First-principles data

formula	functional	remark	theoretical gap with tail states [eV]
amorphous Ta2O5-doped SiO2 (22.7 mol% Ta2O5)	r²SCAN	a learned potential made the glass	3.857